Simulation summary

Calculations on orthorhombic barium orthosilicate with a photodiode's simulation (drift-diffusion, with HSE06's gap and AMSET on r2SCAN's bands) yield a bandwidth-efficiency product of 0.00 GHz and a quantum efficiency under 248 nm illumination of 0.00 %.